Calculated properties

compound	symmetry	case	functional	remark	result	lab value
YRuGe	Pnma, #62	-	r²SCAN	-	mean Y Bader volume 15.1 Å^3; mean Ru Bader volume 21.6 Å^3; mean Ge Bader volume 19.2 Å^3	-
Na2La2Ti3O10	I4/mmm	-	r²SCAN	-	hole effective mass in the ab plane 2.2 m₀; c-axis hole mass m$_{h}$,c 18 m₀	-
dolomite calcium magnesium carbonate	-	-	HSE	-	shear modulus of a randomly oriented polycrystal 47.1 GPa; Young's modulus (isotropic average) 121 GPa; orientation-averaged Poisson's ratio 0.287; second-order elastic constant C$_{11}$ 205 GPa; second-order elastic constant C$_{12}$ 68.4 GPa; second-order elastic constant C$_{13}$ 57.5 GPa	shear modulus 45 GPa (dolomite, isotropic polycrystalline average), Young's modulus 116.6 GPa (dolomite), Poisson's ratio 0.295 (dolomite), C11 205 GPa (dolomite, 298 K), C12 71 GPa (dolomite, 298 K), C13 57.4 GPa (dolomite)
Pm-3m HfIr3(110) on I4mm Pb2ZrTiO6(110) [perovskite (100)]	-	-	r2SCAN+rVV10	-	shortest film–substrate distance 2.06 Å; dipole potential step across the interface 0.887 eV	-
Bi2NiO6	P42/mnm	-	r2SCAN+U	-	θ$_{CW}$ -36 K	-
bixbyite indium oxide	-	Mg$_{\mathrm{In}}$-Sn$_{\mathrm{In}}$ associate	HSE	-	binding energy for Fermi energy at mid-gap (energy released on pairing) 0.41 eV; binding energy for Fermi energy at the conduction band edge (energy released on pairing) 0.41 eV; binding energy for neutral pair from neutral constituents (energy released on pairing) 2.25 eV	-
Ca6MgCd3In2	I4mm	-	PBEsol+D3(BJ)	doubtful: it includes the strain energy of another functional's geometry	E$_{f}$ -0.37 eV/atom	-
Zr5C3As2	R-3m	(0001) surface, ending in As over Zr and C	r²SCAN	-	vacuum work function 4.98 eV	-